First-principles data

At the r²SCAN level, CoPd2PtTe6 [No. 148] shows a conventional cell volume (hexagonal axes) of 697.5 Å³ and a number of atoms in the cell of 30.
At the GGA-PBE level, Au3La [No. 123] shows a conventional cell volume of 91.76 Å³ and a number of formula units Z of 1.
At the r²SCAN+rVV10 level, C3Sb5As [No. 147] shows a conventional cell volume (Z = 8) of 1629 Å³ and a volume per atom of 22.63 Å³.
At the DFT-LDA level, orthorhombic silver(II) fluoride shows a conventional cell volume of 156.2 Å³ and a number of formula units Z of 4.
At the PET-MAD-S 1.6+D3(BJ) (machine-learned potential) level, trigonal selenium [No. 154] (remark: doubtful: it relaxed to a cell whose proportions differ from the given one's by over 8%) shows a conventional cell volume of 82.72 Å³, a number of atoms in the cell of 3 and a volume per atom of 27.57 Å³.
At the SevenNet-l3i5 (machine-learned potential) level, W5Si3 (pentatungsten trisilicide) [No. 140] shows a conventional cell volume of 467.6 Å³ and a number of atoms in the cell of 32.
According to GGA-PBEsol, Ni2AgCu2In [No. 187] has a conventional cell volume (6 atoms) of 80.99 Å³ and a volume per atom of 13.50 Å³.
According to r²SCAN+rVV10, Li5Cu2Ge2 [No. 164] has a conventional cell volume of 122.1 Å³ and a number of atoms in the cell of 9.
At the GGA-PBEsol level, CaSO4 [Pmn21] shows a conventional cell volume of 153.1 Å³ and a number of formula units Z of 2.
According to r²SCAN, Cs2WOCl5 [No. 107] has a conventional cell volume (18 atoms) of 536.4 Å³ and a volume per atom of 29.80 Å³.
At the LAK level, K2SiO3 (potassium metasilicate) [No. 14] shows a conventional cell volume (Z = 12) of 1192 Å³ and a volume per atom of 16.55 Å³.
At the PET-MAD-S 1.6 (machine-learned potential) level, InHBr [No. 71] shows a conventional cell volume of 341.3 Å³ and a number of atoms in the cell of 12.
According to GGA-PBEsol, TiWAl4 [No. 38] has a conventional cell volume of 183.0 Å³ and a number of atoms in the cell of 12.
According to GGA-PBEsol, rhombohedral potassium niobate has a conventional cell volume (hexagonal axes) of 192.3 Å³, a number of formula units Z of 3 and a volume per atom of 12.82 Å³.
According to PET-OMat-S (machine-learned potential), Ni2InSn3 [P42/mcm] has a conventional cell volume of 245.1 Å³ and a number of atoms in the cell of 12.
At the HISS+SOC level, CdPbSSe [No. 187] shows a conventional cell volume (8 atoms) of 196.4 Å³ and a volume per atom of 24.55 Å³.
According to PET-OMat-S (machine-learned potential), InP (indium phosphide) [No. 119] has a conventional cell volume (4 atoms) of 105.8 Å³ and a volume per atom of 26.46 Å³.
At the r²SCAN level, Ba2SrGa2O6 [No. 139] shows a conventional cell volume (22 atoms) of 323.2 Å³.
According to r²SCAN+rVV10, PbBr2 (lead bromide) [No. 225] has a conventional cell volume (12 atoms) of 391.6 Å³.
According to optPBE-vdW, Mg3BeS4 [No. 166] has a conventional cell volume (hexagonal axes, 24 atoms) of 396.9 Å³.
According to r²SCAN+D3(BJ), SnPt2S3Se3 [P3m1] has a conventional cell volume of 191.7 Å³, a number of atoms in the cell of 9 and a volume per atom of 21.30 Å³.
According to GGA-PBEsol, RbSn2As3O12 [No. 148] has a conventional cell volume (hexagonal axes) of 1599 Å³ and a number of formula units Z of 6.
According to rVV10, Sb2STe2 [No. 6] has a conventional cell volume (10 atoms) of 314.6 Å³.
At the r²SCAN level, Ra2HoNbO6 [No. 225] shows a conventional cell volume of 618.4 Å³ and a number of atoms in the cell of 40.
According to GGA-PBEsol, Mg6Pd8SbAs [P2/m] has a conventional cell volume (16 atoms) of 252.7 Å³ and a volume per atom of 15.79 Å³.
At the MACE-MPA-0 (machine-learned potential) level, Mg2Cd3O5 [No. 139] shows a conventional cell volume of 245.5 Å³ and a number of formula units Z of 2.
According to r²SCAN, BaCuSi2O6 (Han purple) [No. 63] has a conventional cell volume (Z = 4) of 595.2 Å³ and a volume per atom of 14.88 Å³.
According to PET-OMat-S (machine-learned potential), TiCo6Ge6 [P6/mmm] has a conventional cell volume of 168.7 Å³ and a number of atoms in the cell of 13.
At the r²SCAN level, CaZnSbF [No. 129] shows a conventional cell volume of 159.2 Å³ and a number of atoms in the cell of 8.
According to r²SCAN, BaNiZn3 [No. 221] has a conventional cell volume (Z = 1) of 105.4 Å³.
According to GGA-PBEsol, Na2ZnGeS4 [No. 5] has a conventional cell volume (48 atoms) of 1070 Å³ and a volume per atom of 22.29 Å³.
At the r²SCAN level, VNiB [No. 189] shows a conventional cell volume (9 atoms) of 85.05 Å³.